Be4O7Se in P1
functional: r2SCAN meta-GGA
unit cell volume: 244.1 Å³
number of formula units Z: 2
volume per atom: 10.17 Å³

SnNiCu2 in Pmmn
functional: r2SCAN meta-GGA
cell volume (Z = 2): 107.2 Å³

Rh in Amm2
functional: r2SCAN meta-GGA
cell volume V (92 atoms): 1296 Å³

Ca4Cl5F3 in P-43m
functional: DFT-LDA
volume of the unit cell (12 atoms): 234.5 Å³

Bi2SeBr in R-3m
functional: r²SCAN+rVV10
unit cell volume (hexagonal axes): 795.8 Å³
number of atoms in the cell: 24
volume per atom: 33.16 Å³

CrV7 in I4/mmm
functional: HISS
cell volume: 202.8 Å³
number of atoms in the cell: 16

RuCr2NbN2 in P4mm
functional: PET-OMat-S (machine-learned potential)
volume of the unit cell (6 atoms): 65.96 Å³

MgCrO2 in P4/mmm
functional: r2SCAN meta-GGA
remark: not the ground state
unit cell volume: 39.69 Å³
number of formula units Z: 1